Compound  Space group  System  Theory  Remark  Result
cesium praseodymium promethium sulfide (Cs$_3$Pr$_2$PmS$_6$)  C2/m  Pm$_{Pr}$ defect  HSE  4f levels left out  (+2/0) level relative to the valence band maximum 0.25 eV; (+2/0) level's depth below the conduction band minimum 2.75 eV
SrGa$_2$Si$_2$O$_8$  P2$_1$/c  H$_{i}$ defect  r2SCAN with HSE06 band edges  -  (+1/-1) level relative to the valence band maximum 4.38 eV; (+1/-1) level's depth below the conduction band minimum 1.59 eV
M'-yttrium orthotantalate  P2/c  H$_{i}$ defect  DD-RSH-CAM  -  (+1/-1) level relative to the valence band maximum 5.00 eV; (+1/-1) level's depth below the conduction band minimum 1.93 eV
AgCuCdSiSe$_4$  I-4  F$_{Se}$ defect  r2SCAN with HSE06 band edges  -  (+1/0) level relative to the valence band maximum 1.36 eV; (+1/0) level's depth below the conduction band minimum 0.01 eV
BiSb7Te12  C2/m  Sn on Sb's site, site 8j at 0.15 0.38 0.19  HSE  -  (0/-1) level relative to the valence band maximum 0.00 eV; (0/-1) level's depth below the conduction band minimum 0.48 eV
BiCuW2O8  P-1  Eu on Bi's site  r2SCAN with HSE06 band edges  further charges may be stable; Its formation energy is below zero at every Fermi level, so either the crystal takes up this defect in bulk, or a competing phase that would limit it isn't listed  (0/-1) level relative to the valence band maximum 1.20 eV; (0/-1) level's depth below the conduction band minimum 1.15 eV
indium gallium oxide (In$_3$GaO$_6$)  Ia-3  V$_{O}$ defect  HSE  further charges may be stable  (+2/+1) level relative to the valence band maximum 2.53 eV; (+2/+1) level's depth below the conduction band minimum 0.22 eV; (+1/0) level relative to the valence band maximum 2.61 eV; (+1/0) level's depth below the conduction band minimum 0.13 eV
NASICON-type BaZr$_4$(PO$_4$)$_6$  -  Ba$_{Zr}$ defect, 6c site (0, 0, 0.15)  HSE  further charges may be stable  (-1/-2) level relative to the valence band maximum 1.41 eV; (-1/-2) level's depth below the conduction band minimum 5.02 eV
copper magnesium oxide (Cu$_2$MgO$_4$)  I4$_1$/a  V$_{O}$ defect  HSE  further charges may be stable  (+2/+1) level relative to the valence band maximum 0.45 eV; (+2/+1) level's depth below the conduction band minimum 1.67 eV; (+1/0) level relative to the valence band maximum 1.26 eV; (+1/0) level's depth below the conduction band minimum 0.86 eV
monoclinic hafnium(IV) oxide  P2$_1$/c  Ba$_{Hf}$-Zr$_{Hf}$ associate  PBE0  the host may rearrange around Ba_Hf–Zr_Hf(0)  (0/-2) level relative to the valence band maximum 1.95 eV
alpha-Ga$_4$GeO$_8$  C2/m  Al$_{Ge}$ defect  r2SCAN with HSE06 band edges  -  (0/-1) level relative to the valence band maximum 1.48 eV; (0/-1) level's depth below the conduction band minimum 2.77 eV
beta-gallium sesquioxide  -  In$_{Ga}$-V$_{Ga}$ associate  r²SCAN  In_Ga–v_Ga(-3) may not be converged; In_Ga–v_Ga can rearrange into a lower defect  (-2/-3) level relative to the valence band maximum 1.47 eV
4H-carborundum  -  Be$_{Si}$-P$_{Si}$ associate  r²SCAN  at or just beyond a band edge in HSE06  (+1/0) level relative to the valence band maximum -0.22 eV
chalcostibite copper antimony disulphide  -  Cu$_{i}$ defect  r2SCAN+rVV10 with HSE06 band edges  -  (+1/-1) level relative to the valence band maximum 1.22 eV; (+1/-1) level's depth below the conduction band minimum 0.40 eV
Ge(SO3)2  P21/c  interstitial Cu  HSE  -  (+2/+1) level relative to the valence band maximum 1.17 eV; (+2/+1) level's depth below the conduction band minimum 3.90 eV; (+1/-1) level relative to the valence band maximum 4.06 eV; (+1/-1) level's depth below the conduction band minimum 1.01 eV
BaCaZnP2  Cmc21  La on Ba's site  HSE  -  (+1/0) level relative to the valence band maximum 1.18 eV; (+1/0) level's depth below the conduction band minimum 0.02 eV
O$_{0.6667}$Hf$_{0.1667}$Si$_{0.1667}$ glass  -  K$_{i}$ defect, avg. over sites  r²SCAN  the same calculation in HSE06 failed its lab check; a learned potential made the glass  (+1/0) level relative to the valence band maximum 4.24 eV
CaAgSbTe$_3$  P2$_1$/m  F$_{Te}$ defect, reduced coordinates (0.58, 0.25, 0.34), position 2e  r2SCAN+rVV10 with HSE06 band edges  -  (+1/-1) level relative to the valence band maximum 0.57 eV; (+1/-1) level's depth below the conduction band minimum 0.65 eV; (-1/-3) level relative to the valence band maximum 0.60 eV; (-1/-3) level's depth below the conduction band minimum 0.61 eV
MgCdTeSe  R3m  F$_{Se}$ defect  HSE  -  (+1/-1) level relative to the valence band maximum 1.25 eV; (+1/-1) level's depth below the conduction band minimum 0.58 eV
barium digermanate (BaGe$_2$O$_5$)  Cmce  V$_{Ba}$ defect  r2SCAN with HSE06 band edges  -  (-1/-2) level relative to the valence band maximum 1.47 eV; (-1/-2) level's depth below the conduction band minimum 2.44 eV
3R-AgScO$_2$  -  O$_{i}$ defect  r2SCAN with HSE06 band edges  -  (-1/-2) level relative to the valence band maximum 2.44 eV; (-1/-2) level's depth below the conduction band minimum 1.07 eV
CdI2-type zirconium(IV) selenide  -  Zr$_{i}$ defect  HSE  further charges may be stable  (+4/+3) level relative to the valence band maximum 0.82 eV; (+4/+3) level's depth below the conduction band minimum 0.14 eV; (+3/+2) level relative to the valence band maximum 0.89 eV; (+3/+2) level's depth below the conduction band minimum 0.08 eV; (+2/+1) level relative to the valence band maximum 0.93 eV; (+2/+1) level's depth below the conduction band minimum 0.04 eV
Mg2TeSe  Cm  Mg vacancy, site 2a at 0.23 0 0.74  HSE  further charges may be stable  (-1/-2) level relative to the valence band maximum 1.31 eV; (-1/-2) level's depth below the conduction band minimum 1.70 eV
wurtzite InP  P63mc  O on P's site  HSE  -  (+1/0) level relative to the valence band maximum 1.13 eV; (+1/0) level's depth below the conduction band minimum 0.35 eV; (0/-1) level relative to the valence band maximum 1.46 eV; (0/-1) level's depth below the conduction band minimum 0.02 eV
wurtzite aluminium nitride  P6$_3$mc  C$_{N}$-Li$_{Al}$ associate  r²SCAN  C_N–Li_Al can rearrange into a lower defect  (-1/-2) level relative to the valence band maximum 1.74 eV; (-2/-3) level relative to the valence band maximum 3.52 eV
barium hafnium oxide (Ba$_2$Hf$_3$O$_8$)  C2/m  V$_{O}$ defect, 8j site at (0.09, 0.22, 0.89)  r2SCAN with HSE06 band edges  -  (+2/+1) level relative to the valence band maximum 3.37 eV; (+2/+1) level's depth below the conduction band minimum 2.33 eV; (+1/0) level relative to the valence band maximum 4.43 eV; (+1/0) level's depth below the conduction band minimum 1.28 eV; (0/-1) level relative to the valence band maximum 5.42 eV; (0/-1) level's depth below the conduction band minimum 0.29 eV
alpha-quartz SiO2  P3221  C on Si's site next to a vacancy of Si  PBE0  C_Si–v_Si(-2) has rearranged away from the named sites; the host may rearrange around C_Si–v_Si(-2); C_Si–v_Si(-2) may not be converged; C_Si–v_Si(-3) may not be converged; C_Si–v_Si can rearrange into a lower defect  (-2/-3) level relative to the valence band maximum 5.96 eV
rhombohedral lanthanum gallium oxide  R-3c  V$_{Ga}$ defect  r2SCAN with HSE06 band edges  further charges may be stable  (+2/+1) level relative to the valence band maximum 0.69 eV; (+2/+1) level's depth below the conduction band minimum 4.78 eV; (+1/-2) level relative to the valence band maximum 1.25 eV; (+1/-2) level's depth below the conduction band minimum 4.22 eV; (-2/-3) level relative to the valence band maximum 1.45 eV; (-2/-3) level's depth below the conduction band minimum 4.03 eV
Y$_2$OS$_2$  P2$_1$/c  O$_{i}$ defect  r2SCAN with HSE06 band edges  -  (+2/0) level relative to the valence band maximum 0.43 eV; (+2/0) level's depth below the conduction band minimum 3.15 eV; (0/-2) level relative to the valence band maximum 1.80 eV; (0/-2) level's depth below the conduction band minimum 1.78 eV
mercury cadmium oxide (HgCd$_2$O$_3$)  R-3m  Hg$_{Cd}$ defect  r2SCAN with HSE06 band edges  -  (+1/0) level relative to the valence band maximum 0.29 eV; (+1/0) level's depth below the conduction band minimum 1.03 eV
double perovskite Sr$_2$InTaO$_6$  -  Li$_{Sr}$ defect  HSE  -  (+1/-1) level relative to the valence band maximum 0.94 eV; (+1/-1) level's depth below the conduction band minimum 4.91 eV
Hf$_3$O$_3$N$_2$  Cm  H$_{i}$ defect  DD-RSH-CAM  further charges may be stable  (+1/-1) level relative to the valence band maximum 3.38 eV; (+1/-1) level's depth below the conduction band minimum 1.98 eV